DFT results

formula, space group, case, theory, result
Zn2OS, I-42d, electrons, r2SCAN + SOC, highest power factor over relaxation time (300 K) 1.7 ×10¹⁰ W/(m K² s); highest power factor over relaxation time (600 K) 4.8 ×10¹⁰ W/(m K² s); highest power factor over relaxation time (900 K) 8.6 ×10¹⁰ W/(m K² s)
MgO2H2(0001)/disilicon dinitride oxide (110), -, -, r2SCAN+rVV10 with HSE06 band edges, valence offset (film less substrate) -0.719 eV; conduction offset (film less substrate) -0.826 eV
rhombohedral InGaZnO4, "R3m, rhombohedral", -1% biaxial strain in the (11-20) plane, MACE-MPA-0 (machine-learned potential), volume 12.1 Å³ per atom
Li16Nb2ON8, R-3, -, r2SCAN, mean Bader basin volume (Li) 3.1 Å³; mean Bader basin volume (Nb) 12.1 Å³; mean Bader basin volume (O) 18.9 Å³; mean Bader basin volume (N) 20.6 Å³